According to rev-vdW-DF2, HfSn4Se10 (No. 164) (-0.75% biaxial strain in the (0001) plane) has a harmonic mean of the directional hole effective masses of 0.684 mₑ, a strain energy Es of 1.124 meV per atom and a mean in-plane stress σ∥ (positive = tensile) of -0.904 GPa.
At the r2SCAN+rVV10 level, melt-quenched amorphous Al2O3-SiO2-TiO2 (molar ratio 43.9:36:20.1) (remark: a learned potential made the glass; this method failed its lab check; its conductivities tend to be low) shows an Allen–Feldman κ at 100 K of 0.490 W m-1 K-1, an Allen–Feldman κ at 150 K of 0.746 W m-1 K-1, an Allen–Feldman κ at 200 K of 0.940 W m-1 K-1, an Allen–Feldman κ at 250 K of 1.08 W m-1 K-1, an Allen–Feldman κ at 400 K of 1.33 W m-1 K-1 and an Allen–Feldman κ at 500 K of 1.41 W m-1 K-1.
At the r2SCAN+U shifted to the HSE06 gap level, Co3Sb4O6F6 (No. 146) shows a n∞ of 1.90, a high-frequency dielectric constant of 3.60, a refractive index at 589 nm of 1.95, an optical birefringence (λ → ∞) of 0.002, a Δn(589 nm) of 0.002 and a reciprocal dispersive power of 27.
At the r2SCAN with the gap of HSE06, with independent particles level, CsSmMnSe3 (No. 63) shows a 248 nm k value of the film of 0.89 and a film n at 248 nm of 2.51.
According to DFT (r2SCAN), Sc3PdAl2 (P4/mmm) has a real part of the dielectric function at 633 nm of -2.3 and an optical dielectric constant (imaginary part, 633 nm) of 23.
According to DFT (r2SCAN), AuAsSe (No. 1) has a mean Bader basin volume V_Bader of Au of 23.5 Å³, a mean Bader basin volume V_Bader of As of 20.9 Å³ and a mean Bader basin volume V_Bader of Se of 23.5 Å³.
According to DFT (r2SCAN), Ti2RhZn (No. 123) has a spectral extent of optical hyperbolicity of 0.00 eV and an average interband contribution to Im(ε) in the 800–2500 nm range of 34.
According to N12, In2CoNiSb2 (No. 160) (+1% biaxial strain in the (10-10) plane) has an electronic density of states near the Fermi level (within about 0.2 eV) of 0.382 states/eV per atom, a strain energy Es of 1.692 meV per atom and a mean in-plane stress σ∥ (positive = tensile) of 1.520 GPa.
At the r2SCAN+rVV10 level, Bi2InS4Cl (No. 12) shows a mean Bader basin volume V_Bader of Bi of 21.4 Å³, a mean Bader basin volume V_Bader of In of 15.1 Å³, a mean Bader basin volume V_Bader of S of 25.2 Å³ and a mean Bader basin volume V_Bader of Cl of 27.1 Å³.
At the DFT (r2SCAN) level, Pd(001)/GaN(0001) interface with Mg on the Ga site (0.71×10¹⁴ per cm²) (remark: an idealized interface; this method failed its lab check on Si and Ge) shows a ΔΦBn (doped − undoped) of 0.06 eV.
At the DFT (r2SCAN) level, the (1 1 -1) facet of AgPt2Se4 (No. 10) shows a surface energy per unit area of 0.61 J/m^2.
According to hybrid DFT (HSE06), Mg4ZrN4 (No. 63) has an atomic volume of 12.9 Å³ per atom.